DFT results

Compound	Space group	Theory	Remark	Result
PtGeNi2Si4	P2/m, No. 10	LDA	-	volume of the conventional unit cell 112.6 Å³; number of formula units Z 1; volume per atom 14.08 Å³
WVS3Se	P3m1	LDA	doubtful	volume of the conventional unit cell (6 atoms) 101.7 Å³